Computed values

Calculations on intermetallic BaMgAgGa<sub>2</sub> in Imm2 with r2SCAN meta-GGA yield an energy of formation of -0.36 eV per atom. With r2SCAN meta-GGA, we obtain for intermetallic Sr<sub>5</sub>Zn<sub>6</sub> in Cmmm an elastic constant (C11) of 50.2 GPa, an elastic constant (C12) of 24.5 GPa, an elastic constant (C13) of 23.2 GPa, an elastic constant (C22) of 33.5 GPa, an elastic constant (C23) of 22.0 GPa and an elastic constant (C33) of 34.4 GPa. With HSE06+SOC, we obtain for holes in Zr2TiPd4As4 in Pm a Seebeck coefficient at 300 K (doping 1e+18 per cm³) of -2 μV/K, a Seebeck coefficient at 300 K (doping 1e+19 per cm³) of -2 μV/K, a Seebeck coefficient at 300 K (doping 1e+20 per cm³) of -1 μV/K and a Seebeck coefficient at 300 K (doping 1e+21 per cm³) of 19 μV/K. With r2SCAN meta-GGA, we obtain for La2SiO4Te in Pbcm an energy above hull of 0.0 meV/atom, a cohesive energy of 6.51 eV/atom, a density of 6.12 g/cm³ and a formation energy with spin-orbit coupling of -3.239 eV/atom. Calculations on intermetallic TaTi<sub>3</sub>V<sub>2</sub>Cu<sub>2</sub> in Pmm2 with r2SCAN meta-GGA yield an energy of formation of 0.01 eV per atom. With HSE06 hybrid DFT, we obtain for PbCu2SiS4 in P3221 a calculated band gap of 2.31 eV. As measured, PbCu2SiS4 (α, trigonal) has a band gap of 1.69 eV. Calculations on the calcium manganese silver germanide CaMnAgGe<sub>2</sub> in F222 with DFT-LDA (remark: doubtful: it includes the strain energy of another functional's geometry) yield an energy of mixing from CaAg2Ge2 and CaMn2Ge2 in the I4/mmm structure of -8.089 meV/atom. Calculations on SrTi<sub>2</sub>As<sub>2</sub>O in P4/mmm with r2SCAN meta-GGA yield a largest atomic moment of 0.37 μB, a magnetisation of 0.00 T, a size of the spin polarisation at Fermi level of 0.00 % and a lead of parallel spins over the best other order of -16 meV per magnetic atom. Calculations on intermetallic VMo<sub>3</sub>Ru<sub>4</sub> in P-6m2 with MACE-MPA-0 (machine-learned potential) yield a shear modulus (Hill average) of 64.94 GPa, a Young's modulus (Hill average) of 179.5 GPa, an elastic constant C11 of 345.5 GPa, an elastic constant C12 of 201.1 GPa, an elastic constant C13 of 192.9 GPa and an elastic constant C33 of 423.6 GPa. With r2SCAN meta-GGA, we obtain for SmRhH6 in R-3m a mean Bader basin volume (Sm) of 17.0 Å³, a mean Bader basin volume (Rh) of 16.5 Å³ and a mean Bader basin volume (H) of 5.8 Å³. With PBEsol+DMFT, we obtain for intermetallic TaVAu<sub>4</sub>Ni<sub>2</sub> in C222 (on the lattice of TaVPt4Ni2) a largest lasting moment of a d shell in the paramagnet of 2.224 μB and a largest instantaneous moment of a d shell of 2.744 μB. Calculations on intermetallic YMg<sub>14</sub>Cu in P-6m2 with r2SCAN meta-GGA yield a unscreened plasma energy of free electrons of 4.25 eV, a least unscreened plasma energy over polarisations of 2.61 eV, a lowest plasmon of 11.07 eV, a plasmonic quality −ε1/ε2 at 633 nm of 1.7, a sunlight absorbed by an opaque piece of 17 % and a daylight through a 10 nm film of 25 %. With r2SCAN+rVV10, we obtain for the strontium gallium arsenide Sr<sub>4</sub>GaAs<sub>4</sub> in P4<sub>2</sub>/nmc a unscreened plasma energy of free electrons of 1.77 eV, a least unscreened plasma energy over polarisations of 1.66 eV, a lowest plasmon of 13.09 eV, a sunlight absorbed by an opaque piece of 73 %, a daylight through a 10 nm film of 62 % and a width of hyperbolic range of 0.00 eV. Calculations on NaTiSi<sub>2</sub>O<sub>6</sub> in P-1 with r2SCAN+U yield a mean on site force constant (Na) of 56 N/m, a mean on site force constant (Ti) of 300 N/m, a mean on site force constant (Si) of 728 N/m and a mean on site force constant (O) of 326 N/m. Calculations on the strontium iridium oxide Sr<sub>2</sub>IrO<sub>4</sub> in I4/mmm with r2SCAN meta-GGA (remark: has imaginary modes) yield a most imaginary phonon frequency of -171 cm-1. With r2SCAN meta-GGA, we obtain for the scandium silver phosphide Sc<sub>4</sub>AgP in F-43m a magnetisation of 0.11 T and a spin polarisation at Fermi level of 11 %. With r2SCAN+rVV10, we obtain for Cs<sub>2</sub>SeBr<sub>2</sub>F<sub>4</sub> in I4/mmm a distance to the next valence band of 1.15 eV. With HSE06 hybrid DFT, we obtain for Ra<sub>2</sub>N<sub>2</sub>I in C2/c a sizes of the largest moments within atomic spheres (N) of 0.13 μB. Calculations on trigonal Cl6 Na3 Rh1 in P-31c with r2SCAN meta-GGA yield an energy above hull of 11 meV/atom, a cohesive energy of 3.25 eV/atom and a density of 2.66 g/cm³. With r2SCAN+SOC, we obtain for Cs3Mg2HgCl9 in P-3m1 a r2SCAN gap with the coupling of 2.61 eV. With r2SCAN meta-GGA, we obtain for the barium palladium germanide Ba<sub>2</sub>Pd<sub>2</sub>Ge in Fdd2 a nearest neighbours (Pd–Ge) of 2.61 Å and a nearest neighbours (Ba–Pd) of 3.23 Å. With r2SCAN+SOC, we obtain for n-type carriers in niobium arsenide NbAs in I4<sub>1</sub>md (remark: The undoped crystal's own electrons and holes change the coefficient by 10 μV/K or more up to 10²⁰ per cm³ at 300 K, up to 10²¹ at 600 K and up to 10²¹ at 900 K, and the second set's often at heavier doping and lower temperature too. Those values hang on the overlap, and on giving electrons and holes the same relaxation time. r2SCAN can close a real gap. HSE06 gives these bands no gap) a Seebeck coefficient at 300 K (doping 1e+18 per cm³) of -16 μV/K, a Seebeck coefficient at 300 K (doping 1e+19 per cm³) of -26 μV/K, a Seebeck coefficient at 300 K (doping 1e+20 per cm³) of -86 μV/K and a Seebeck coefficient at 300 K (doping 1e+21 per cm³) of -52 μV/K. Calculations on R-3c Al2O3(01-12) on I41/a SrMoO4(101) with r2SCAN+rVV10 with HSE06 band edges yield a valence offset (film less substrate) of 0.90 eV and a conduction offset (film less substrate) of 3.92 eV. With r2SCAN meta-GGA, we obtain for a (112) slab of nickel rhodium germanide NiRhGe<sub>4</sub> in P4/mmm (no spin) a work function of 4.76 eV. Calculations on the silver tantalum sulfide AgTa<sub>3</sub>S<sub>6</sub> in P6<sub>3</sub>/mcm with HSE06 hybrid DFT yield a calculated band gap of 0.00 eV. With r2SCAN+rVV10, we obtain for Sb-121 Mossbauer data on sodium aluminum antimonide Na<sub>2</sub>Al<sub>2</sub>Sb<sub>3</sub> in P2<sub>1</sub>/c a mean isomer shift against InSb of 0.47 mm/s. Calculations on CeBeSc2N4 in Cmcm with r2SCAN meta-GGA yield an electrons per atom (filled shells, N 2p) of 4.1 and a band centre from the valence band top (filled shells, N 2p) of -2.50 eV. Calculations on Pd6Ge2Bi in P-62m with RPBE yield an adsorption energy of H by RPBE of -0.18 eV. With MACE-MPA-0 (machine-learned potential), we obtain for intermetallic V<sub>6</sub>CoPd in Pm-3 an energy of mixing from V3Co and V3Pd in the Pm-3n structure of 8.719 meV/atom. Calculations on Tl2SrHgBr6 in R3 with r2SCAN+rVV10 yield a mean Bader basin volume (Tl) of 35.2 Å³, a mean Bader basin volume (Sr) of 19.3 Å³, a mean Bader basin volume (Hg) of 21.1 Å³ and a mean Bader basin volume (Br) of 39.6 Å³. Calculations on intermetallic Mg<sub>3</sub>HfCo<sub>8</sub> in P3m1 with vdW-DF (remark: doubtful: it includes the strain energy of another functional's geometry) yield an energy of formation of -0.12 eV per atom. With r2SCAN+SOC, we obtain for n-type carriers in ordered Mg<sub>0.25</sub>Hg<sub>0.75</sub>Se in I-42m (remark: The undoped crystal's own electrons and holes change the coefficient by 10 μV/K or more up to 10¹⁸ per cm³ at 600 K and up to 10¹⁸ at 900 K, and the second set's often at heavier doping and lower temperature too. Those values hang on the gap, and on giving electrons and holes the same relaxation time. r2SCAN usually makes a gap too narrow. HSE06 gives these bands a gap of 0.69 eV) a Seebeck coefficient at 300 K (doping 1e+18 per cm³) of -126 μV/K and a Seebeck coefficient at 300 K (doping 1e+19 per cm³) of -45 μV/K.